Simulation summary

## Ga4 La2 Ni1 Zn3 (P-4m2, No. 115)
r2SCAN meta-GGA results
electronic DOS at the Fermi energy: 0.43 per eV per atom

## In4 La2 Y3 (P21/c, No. 14)
r2SCAN meta-GGA results
electronic DOS at the Fermi energy: 0.62 per eV per atom

## Ga4 Y1 (Imma, No. 74)
r2SCAN meta-GGA results
electronic DOS at the Fermi energy: 0.34 per eV per atom

## Mo1 N1 (P63/mmc, No. 194)
r2SCAN meta-GGA results
electronic DOS at the Fermi energy: 0.34 per eV per atom

## Al5 Cu6 (Cmmm, No. 65)
r2SCAN meta-GGA results
electronic DOS at the Fermi energy: 0.20 per eV per atom

## Ag1 As2 Pd8 (C2/m, No. 12)
r2SCAN meta-GGA results
electronic DOS at the Fermi energy: 0.41 per eV per atom

## V1 W1 (Imma, No. 74)
r2SCAN meta-GGA results
electronic DOS at the Fermi energy: 0.83 per eV per atom

## Fe1 Rh3 Ti8 (P4/mmm, No. 123)
r2SCAN meta-GGA results
electronic DOS at the Fermi energy: 0.55 per eV per atom

## PdSe2 (Cmce)
r²SCAN+rVV10 results
electronic DOS at the Fermi energy: 0.30 per eV per atom

## Er1 Zn2 (Imma, No. 74)
r2SCAN meta-GGA results
electronic DOS at the Fermi energy: 0.48 per eV per atom

## Au1 Ti1 Zr2 (P42/mmc, No. 131)
r2SCAN meta-GGA results
electronic DOS at the Fermi energy: 0.78 per eV per atom

## Fe5 W1 (P4/mmm, No. 123)
r2SCAN meta-GGA results
electronic DOS at the Fermi energy: 0.68 per eV per atom

## Nb14 Ru1 Ta1 (P4/mmm, No. 123)
r2SCAN meta-GGA results
electronic DOS at the Fermi energy: 1.18 per eV per atom

## Ru2ZnSi (Fm-3m)
r2SCAN meta-GGA results
electronic DOS at the Fermi energy: 0.82 per eV per atom

## Cr2 Ge5 Ti4 (Ibam, No. 72)
r2SCAN meta-GGA results
electronic DOS at the Fermi energy: 0.59 per eV per atom

## Al4 Ta1 Zn1 (Pmmm, No. 47)
r2SCAN meta-GGA results
electronic DOS at the Fermi energy: 0.30 per eV per atom

## Ba4 Co1 Cu7 O24 Sr4 (Cm, No. 8)
r2SCAN meta-GGA results
electronic DOS at the Fermi energy: 0.52 per eV per atom

## Ga2 V1 Zr6 (P-62m, No. 189)
r2SCAN meta-GGA results
electronic DOS at the Fermi energy: 0.85 per eV per atom

## Al3 Ba1 Ga2 Sr2 (P63/mmc, No. 194)
r2SCAN meta-GGA results
electronic DOS at the Fermi energy: 0.35 per eV per atom

## Ag1 Pd12 Zr3 (P4/mmm, No. 123)
r2SCAN meta-GGA results
electronic DOS at the Fermi energy: 0.28 per eV per atom

## Ru1 Ta2 V3 (R-3m, No. 166)
r2SCAN meta-GGA results
electronic DOS at the Fermi energy: 0.69 per eV per atom

## Bi1 Pb2 Se6 Tl3 (C2/m, No. 12)
r²SCAN+rVV10 results
electronic DOS at the Fermi energy: 0.46 per eV per atom

## Au1 Ca2 N1 Sr1 (P4/mmm, No. 123)
r2SCAN meta-GGA results
electronic DOS at the Fermi energy: 0.48 per eV per atom

## theta-Ni2Si (P63/mmc, No. 194)
r2SCAN meta-GGA results
electronic DOS at the Fermi energy: 0.56 per eV per atom